intermetallic HfIr<sub>5</sub>Cd<sub>4</sub> in P4/mmm
functional: vdW-DF-C09
D(E) averaged from about 0.2 eV below to about 0.2 eV above E<sub>F</sub>: 0.630 states/eV per atom

VReP<sub>2</sub> (vanadium rhenium phosphide) in P-3m1
functional: r²SCAN+SOC
D(E) averaged from about 0.2 eV below to about 0.2 eV above E<sub>F</sub>: 0.513 states/eV per atom
average Fermi velocity: 4.182 10⁵ m/s

α-Sn in Fd-3m, +1.5% biaxial strain in the (001) plane
functional: WC
D(E) averaged from about 0.2 eV below to about 0.2 eV above E<sub>F</sub>: 0.094 states/eV per atom

intermetallic Ta<sub>4</sub>VMo in P4/mmm, (110) surface plane, 9.0 Å film
functional: PBEsol
remark: doubtful
D(E) averaged from about 0.2 eV below to about 0.2 eV above E<sub>F</sub>: 1.065 states/eV per atom

δ-SnAu in P6<sub>3</sub>/mmc, -1.2% biaxial strain in the (0001) plane
functional: vdW-DF
D(E) averaged from about 0.2 eV below to about 0.2 eV above E<sub>F</sub>: 0.375 states/eV per atom
average Fermi velocity: 10.90 10⁵ m/s
E<sub>strain</sub>: 1.675 meV per atom
direction-averaged in-plane stress σ<sub>ip</sub> (positive for tension): -0.906 GPa

CaLaSe<sub>2</sub> (calcium lanthanum selenide) in P4/mmm
functional: r2SCAN
D(E) averaged from about 0.2 eV below to about 0.2 eV above E<sub>F</sub>: 0.331 states/eV per atom
average Fermi velocity: 7.206 10⁵ m/s
G<sub>H</sub>: 36.84 GPa
isotropic Young's modulus in the Voigt–Reuss–Hill (VRH) scheme: 92.43 GPa
single-crystal elastic constant C11: 110.4 GPa
single-crystal elastic constant C12: 61.36 GPa

intermetallic Zr<sub>3</sub>Fe<sub>2</sub>Cu in P4/mmm
functional: LDA
D(E) averaged from about 0.2 eV below to about 0.2 eV above E<sub>F</sub>: 0.782 states/eV per atom

intermetallic Pd<sub>5</sub>Cu in P4/mmm
functional: r²SCAN+SOC
D(E) averaged from about 0.2 eV below to about 0.2 eV above E<sub>F</sub>: 1.619 states/eV per atom

La<sub>4</sub>NAsSb<sub>2</sub> in P2/m
functional: HISS+SOC
D(E) averaged from about 0.2 eV below to about 0.2 eV above E<sub>F</sub>: 0.084 states/eV per atom

Cu<sub>2</sub>HgPbS<sub>4</sub> (copper mercury lead sulfide) in I-42m, at 2 GPa
functional: r2SCAN
D(E) averaged from about 0.2 eV below to about 0.2 eV above E<sub>F</sub>: 0.213 states/eV per atom

intermetallic Ru<sub>2</sub>RhNiAl<sub>4</sub> in Pmm2, -3% uniaxial strain along [100]
functional: optB86b-vdW
remark: doubtful: the average over energy may be far from the value at the Fermi level itself, and can even change the other way
D(E) averaged from about 0.2 eV below to about 0.2 eV above E<sub>F</sub>: 0.272 states/eV per atom

ZrPt2Ni in P4/mmm
functional: r²SCAN+SOC
D(E) averaged from about 0.2 eV below to about 0.2 eV above E<sub>F</sub>: 0.253 states/eV per atom

Zr<sub>4</sub>GeC<sub>2</sub>As in P-6m2, (11-20) surface plane, 8.4 Å film
functional: PBEsol
D(E) averaged from about 0.2 eV below to about 0.2 eV above E<sub>F</sub>: 0.417 states/eV per atom

MoNbGe<sub>2</sub>Si<sub>2</sub> in Amm2
functional: AM05
D(E) averaged from about 0.2 eV below to about 0.2 eV above E<sub>F</sub>: 0.303 states/eV per atom

intermetallic PtCu<sub>3</sub> in R-3m, (11-20) surface plane, 6.6 Å film
functional: N12
remark: doubtful: the k-mesh, or the interpolation on it, may be too coarse
D(E) averaged from about 0.2 eV below to about 0.2 eV above E<sub>F</sub>: 0.477 states/eV per atom

L12 AuPd<sub>3</sub>
functional: PBEsol
D(E) averaged from about 0.2 eV below to about 0.2 eV above E<sub>F</sub>: 1.352 states/eV per atom
Drude ħω_p (rms average over x, y and z): 6.499 eV
orientationally averaged ρλ figure of merit: 6.380 10⁻¹⁶ Ω m²

intermetallic BaPt<sub>4</sub>Ga in F-43m
functional: optB86b-vdW
D(E) averaged from about 0.2 eV below to about 0.2 eV above E<sub>F</sub>: 0.296 states/eV per atom

Cu<sub>3</sub>Te<sub>2</sub> (copper telluride) in P4mm
functional: PBEsol
D(E) averaged from about 0.2 eV below to about 0.2 eV above E<sub>F</sub>: 0.384 states/eV per atom
Drude ħω_p (rms average over x, y and z): 4.034 eV
ħω_p,ab: 4.346 eV
unscreened plasma frequency along c: 3.322 eV
orientationally averaged ρλ figure of merit: 18.78 10⁻¹⁶ Ω m²
ab-plane ρ × λ: 16.89 10⁻¹⁶ Ω m²

SiWCN in P3m1
functional: MS2
D(E) averaged from about 0.2 eV below to about 0.2 eV above E<sub>F</sub>: 0.673 states/eV per atom
average Fermi velocity: 2.606 10⁵ m/s

SnPb3Ge4 in P3m1
functional: LDA
D(E) averaged from about 0.2 eV below to about 0.2 eV above E<sub>F</sub>: 0.262 states/eV per atom
G<sub>H</sub>: 23.09 GPa
isotropic Young's modulus in the Voigt–Reuss–Hill (VRH) scheme: 59.76 GPa
single-crystal elastic constant C11: 80.34 GPa
single-crystal elastic constant C12: 34.29 GPa
single-crystal elastic constant C13: 28.36 GPa

Pd2AuSn4 in R-3m
functional: optB88-vdW
D(E) averaged from about 0.2 eV below to about 0.2 eV above E<sub>F</sub>: 0.348 states/eV per atom

intermetallic Zr<sub>2</sub>CoNiBi<sub>2</sub> in P-4m2
functional: HSE06
D(E) averaged from about 0.2 eV below to about 0.2 eV above E<sub>F</sub>: 0.318 states/eV per atom

Ta<sub>3</sub>B<sub>2</sub> (tantalum boride) in P4/mbm, -4.5% biaxial strain in the (110) plane
functional: PBEsol
D(E) averaged from about 0.2 eV below to about 0.2 eV above E<sub>F</sub>: 0.275 states/eV per atom
E<sub>strain</sub>: 97.09 meV per atom
direction-averaged in-plane stress σ<sub>ip</sub> (positive for tension): -29.71 GPa

CaRuRhC<sub>2</sub> (calcium ruthenium rhodium carbide) in I-4m2, (100) surface plane, 3.7 Å film
functional: PBEsol
D(E) averaged from about 0.2 eV below to about 0.2 eV above E<sub>F</sub>: 0.490 states/eV per atom

Sc2ZnAl in P4/mmm, +2% biaxial strain in the (110) plane
functional: WC
D(E) averaged from about 0.2 eV below to about 0.2 eV above E<sub>F</sub>: 0.673 states/eV per atom
average Fermi velocity: 3.387 10⁵ m/s

Hg<sub>3</sub>Cd<sub>2</sub>S<sub>2</sub>Te<sub>3</sub> in Imm2, at 6 GPa
functional: HSE06
D(E) averaged from about 0.2 eV below to about 0.2 eV above E<sub>F</sub>: 0.229 states/eV per atom

Cr<sub>2</sub>InTaO<sub>6</sub> (chromium indium tantalum oxide) in R3
functional: r2SCAN
D(E) averaged from about 0.2 eV below to about 0.2 eV above E<sub>F</sub>: 0.326 states/eV per atom
spin polarization around the Fermi energy: 90.74 %

intermetallic MgCo<sub>3</sub>Al<sub>2</sub> in P4/mmm
functional: SCAN
D(E) averaged from about 0.2 eV below to about 0.2 eV above E<sub>F</sub>: 0.291 states/eV per atom

Ge<sub>5</sub>Sn in P3m1
functional: PBEsol
D(E) averaged from about 0.2 eV below to about 0.2 eV above E<sub>F</sub>: 0.058 states/eV per atom

CaF2-type platinum dialuminide, (311) surface plane, 14.2 Å film
functional: PBEsol
D(E) averaged from about 0.2 eV below to about 0.2 eV above E<sub>F</sub>: 0.434 states/eV per atom

La2InO2 in I4/mmm, +1.6% biaxial strain in the (001) plane
functional: HSE06
D(E) averaged from about 0.2 eV below to about 0.2 eV above E<sub>F</sub>: 0.607 states/eV per atom
E<sub>strain</sub>: 4.538 meV per atom
direction-averaged in-plane stress σ<sub>ip</sub> (positive for tension): 1.684 GPa

TiAs in P63/mmc, +3% uniaxial strain along [11-20]
functional: LAK
D(E) averaged from about 0.2 eV below to about 0.2 eV above E<sub>F</sub>: 0.489 states/eV per atom
E<sub>strain</sub>: 8.065 meV per atom
longitudinal stress in uniaxial tension (+) or compression (−): 4.612 GPa